Calculated properties

Q: What does HSE06 give for CdGa2Se4 (space group P-42m)?
A: The unit cell volume (Z = 1) is 183.9 Å³.

Q: What does r²SCAN give for tondiite Cu₃MgO₆H₆Cl₂?
A: The volume of the unit cell (hexagonal axes) is 563.8 Å³ and the number of formula units Z is 3.

Q: What does r²SCAN+rVV10 give for tetragonal K₄TeI₂ (space group P4₁22, #91)?
A: The volume of the conventional unit cell (Z = 4) is 1517 Å³.

Q: What does PET-MAD-S 1.6 (machine-learned potential) give for orthorhombic Cs₂GeF₂Br₂Cl₂ (space group Fmmm, #69)?
A: The conventional cell volume is 1079 Å³, the number of atoms in the cell is 36 and the volume per atom is 29.96 Å³.

Q: What does PET-MAD-S 1.6+D3(BJ) (machine-learned potential) give for β-GaS (space group P63/mmc)?
A: The cell volume V (Z = 4) is 171.2 Å³.

Q: What does r²SCAN+rVV10 give for monoclinic CrAgP₂S₆ (space group C2/c, #15)?
A: The unit-cell volume is 806.4 Å³, the number of atoms in the cell is 40 and the volume per atom is 20.16 Å³.

Q: What does r²SCAN give for monoclinic ZrSr₂TeO₆ (space group C2/m, #12)?
A: The unit-cell volume is 288.8 Å³, the number of atoms in the cell is 20 and the volume per atom is 14.44 Å³.

Q: What does MACE-MPA-0 (machine-learned potential) give for Cs2AgFeCl6 (space group Fm-3m) (remark: not the ground state)?
A: The unit cell volume is 1102 Å³, the number of formula units Z is 4 and the volume per atom is 27.55 Å³.